First-principles data

Task: estimate the AM05 result for LiMgCoPb in F-43m, No. 216.
Answer: electronic density of states near the Fermi level (within about 0.2 eV) 0.706 states/eV per atom, mean magnitude of the group velocity on the Fermi surface 4.481 10⁵ m/s and spin polarization P close to the Fermi level -10.81 %